DFT results

BiLiMg (P4/nmm); PET-OMat-S (machine-learned potential); cell volume V 140.9 Å³; number of atoms in the cell 6
TiCrF6 (R-3); PET-OMat-S (machine-learned potential) (remark: doubtful: it relaxed to a cell whose proportions differ from the given one's by over 8%); cell volume V (hexagonal axes, 24 atoms) 380.0 Å³
ZnSnTe2 (R-3m); r2SCAN+rVV10; cell volume V (hexagonal axes) 650.0 Å³; number of formula units Z 6; volume per atom 27.08 Å³
rutile VO2; GGA-PBEsol; cell volume V (6 atoms) 57.83 Å³
V3TaC2N2 (P3m1); PET-OMAD-S (machine-learned potential); cell volume V 74.35 Å³; number of formula units Z 1; volume per atom 9.294 Å³
Nb7Ta (I4/mmm); HSE06 hybrid DFT; cell volume V 286.1 Å³; number of formula units Z 2
BOF (Cc); r2SCAN+rVV10; cell volume V (12 atoms) 132.2 Å³
In2AlGa2As5 (R3m); r2SCAN+SOC; cell volume V (hexagonal axes, 30 atoms) 750.4 Å³
Zr2BN (Cmcm); r2SCAN meta-GGA; cell volume V (16 atoms) 206.1 Å³
LuNbO4 (I41/amd); r2SCAN meta-GGA; cell volume V (Z = 4) 338.1 Å³
AgLiZnTe2 (P3m1); optB86b-vdW; cell volume V 122.0 Å³; number of formula units Z 1
Ta2O5 (Cmmm); GGA-PBE; cell volume V (Z = 2) 198.0 Å³
HBiS2 (C2/m); HSE06+D3(BJ); cell volume V 355.1 Å³; number of atoms in the cell 16; volume per atom 22.19 Å³
InKSe2 (I-42d); GGA-PBEsol; cell volume V 508.0 Å³; number of formula units Z 4
Ga5AlMn2 (C222); r2SCAN meta-GGA; cell volume V 243.0 Å³; number of formula units Z 2
CdZn3SSe2Te (Pm); PET-OMAD-S (machine-learned potential); cell volume V 194.5 Å³; number of atoms in the cell 8